Mn6O (space group P-31m), -2.25% uniaxial strain along [11-20], other dimensions held | vdW-DF3-opt1 | density of states N(E) averaged over approximately EF ± 0.2 eV: 1.108 states/eV per atom
Th2Al7 (space group Pbam) | r2SCAN | R(450 nm): 70 % | R(550 nm): 71 % | R(633 nm): 71 % | R(650 nm): 70 %
C10H11NO4S (space group P-1) | r²SCAN+rVV10 | bulk modulus: 10 GPa
ScCrAsO6 (space group P42nm) | r²SCAN+U | As–O nearest-neighbor distance: 1.83 Å | Cr–O nearest-neighbor distance: 1.92 Å | Sc–O nearest-neighbor distance: 2.04 Å
CaMg2S3 (space group No. 71), neutral calcium vacancy, 30-atom cell | HSE06 (remark: doubtful: the k-mesh, or the interpolation on it, may be too coarse) | theoretical largest spacing between adjacent energy levels near the Fermi level: 4.063 eV | total magnetization of the cell: 0.250 μB | largest atomic spin magnetic moment: 0.031 μB
FrCr3Se3 (space group No. 176) | r2SCAN | Cr-site μ_spin magnitude (incl. SOC): 3.25 μB
Ba2CaCuNi2F14 (space group No. 9) | r²SCAN+U | magnetic moment per atom: 0.05 μB per atom
Sc2SnN (space group No. 166) | r2SCAN | a-axis lattice constant: 3.298 Å | c: 21.64 Å | mass per unit volume: 5.440 g/cm3 | average nearest-neighbor distance: 2.451 Å
Cu2ZnZrS4 (space group No. 121) | r2SCAN | hole–LO-phonon Fröhlich coupling αh: 1.24 | h⁺ polaron binding energy: 46 meV | average energy of the polar longitudinal-optic modes: 36 meV
AgMgP2O7 (space group No. 5) | r2SCAN | hole effective mass along [010]: 8.5 m0 | hole effective mass at 22° from [101]: 11 m0 | m*h (∥ [10−1]): 43 m0
Pr2Ta3O8Se2 (space group No. 58) | r2SCAN | Ta–O nearest-neighbor distance: 1.83 Å | Pr–O nearest-neighbor distance: 2.49 Å | Ta–Se nearest-neighbor distance: 2.55 Å
disilicon dinitride oxide (space group No. 36), tungsten-for-silicon substitution, in the growth that favours it most | r²SCAN with HSE06 band edges | defect formation energy with EF halfway between the VBM and CBM: 4.02 eV
TiNbNi2Zn2 (space group No. 164), at 20 GPa | PBEsol (remark: doubtful) | density of states N(E) averaged over approximately EF ± 0.2 eV: 0.366 states/eV per atom
cubic HfB12(100)/tetragonal WO3(001) | r²SCAN+rVV10 with HSE06 band edges (remark: this method failed a lab check: a barrier's change between two metals on one substrate) | barrier height ΦBn: -0.65 eV | barrier height ΦBp: 2.32 eV
RbCo2RhCl8 (space group R-3) | r²SCAN+U+rVV10 shifted to the HSE06 gap | refractive index extrapolated to infinite wavelength: 1.97 | high-frequency dielectric constant: 3.88 | n at 589 nm: 2.06 | Δn (long-wavelength limit): 0.002 | birefringence at 589 nm: 0.004 | Abbe's number: 11
Li3UO4 (space group No. 139) | r²SCAN+U | mean Li Bader volume: 3.1 Å³ | mean U Bader volume: 15.2 Å³ | mean O Bader volume: 14.8 Å³
ZrCoRhGa (space group No. 216) | r2SCAN | unscreened intraband plasma energy: 3.20 eV | ħω of the lowest plasmon: 15.69 eV | solar-weighted absorptance of an optically thick sample: 52 % | light transmittance τv of a 10 nm layer: 23 % | absorptive part ε2 of the interband dielectric function averaged from 800 to 2500 nm: 22
Cu4Si (1 1 0) (space group No. 87), 11.9 Å film | r2SCAN | electron work function: 4.08 eV
KCuC2 (space group P4/mmm) | r2SCAN | lowest ω_opt(Γ) (< 0 if imaginary): 64.10 cm⁻¹ | mean electronic dielectric constant ε∞: 3.793 | directionally averaged long-wavelength refractive index: 1.948
SnSi4Ge4C (space group No. 8), +2.25% biaxial strain in the (100) plane | r²SCAN+SOC | strain energy per atom: 11.64 meV atom⁻¹ | mean biaxial stress (tension positive): 4.031 GPa
CaLa2CoO6 (space group No. 14) | r²SCAN+U shifted to the HSE06 gap | refractive index at 589 nm at 51° to the c axis: 2.34 | nb(589 nm): 2.37 | n(589 nm) at 16° from the a axis: 2.37
Ca2ZnAsN (space group P21/m) | r²SCAN shifted to the HSE06 gap | refractive index at 589 nm at 4° to the c axis: 2.94 | refractive index at 589 nm nearly parallel to a*: 3.21 | nb(589 nm): 3.41
Sr6GaN5 (space group No. 193) | DD-r²SCANH with spin-orbit coupling | difference between the lowest direct and fundamental band gaps (E_dir − Eg) in DD-r2SCANH: 0.00 eV
BaPt4As6 (space group No. 15) | r2SCAN | occupation n_4p per As atom: 3.5 | barycentre of the filled part of the As 4p band referenced to the valence band edge Ev: -3.69 eV
V5Mo (space group No. 65) | r2SCAN | nearest-neighbour V–V distance: 2.56 Å | V–Mo nearest-neighbor distance: 2.61 Å
Li2NiTiO4 (space group No. 10) | r²SCAN+U shifted to the HSE06 gap | direct absorption onset at α = 1 μm⁻¹: 3.97 eV | theoretical onset–gap separation (E_onset − E_gap): 0.82 eV | direct absorption onset at α = 10 μm⁻¹: 4.11 eV | optical absorption coefficient for vertical transitions at a wavelength of 589 nm: 0.00 per μm | ideal solar conversion efficiency of a 0.5 micron thick PV cell without phonon-assisted absorption: 0.7 %
Mo5Ni (space group No. 12) | r2SCAN | formation energy per atom: 0.27 eV/atom
YCu2Sn2 (space group No. 11) | r2SCAN | density of states at the Fermi energy: 0.29 per eV per atom
CdGaAlS4 (space group I-4) | r2SCAN | CBM effective mass: 0.27 m0
W7Ge (space group I4/mmm) | PBEsol | density of states N(E) averaged over approximately EF ± 0.2 eV: 0.524 states/eV per atom
Nd11Ni4In9 (space group No. 65) | r2SCAN | occupation n_5p per In atom: 2.2 | centroid of the occupied In 5p PDOS (EF = 0): -1.85 eV
chromium(VI) oxide (space group No. 14) | r²SCAN+rVV10 | vibrational Helmholtz free energy at 50 K: 81 meV atom⁻¹ | vibrational Helmholtz free energy at 100 K: 78 meV atom⁻¹ | vibrational Helmholtz free energy at 200 K: 65 meV atom⁻¹ | vibrational Helmholtz free energy at 298 K: 45 meV atom⁻¹ | vibrational Helmholtz free energy at 600 K: -47 meV atom⁻¹ | vibrational Helmholtz free energy at 1000 K: -223 meV atom⁻¹